Computed values

Q: What does DFT (r2SCAN) give for UNi2SiC [Cmcm]?
A: The absolute value of the spin moment μS at the U site (SOC included) is 1.30 μ_B.

Q: What does DFT (r2SCAN) give for CrMn3Pt12 [P4/mmm]?
A: The absolute value of the spin moment μS at the Cr site (SOC included) is 2.99 μ_B, the absolute value of the spin moment μS at the Mn site (SOC included) is 4.06 μ_B and the total ms (with SOC) is 16.39 μB per formula unit.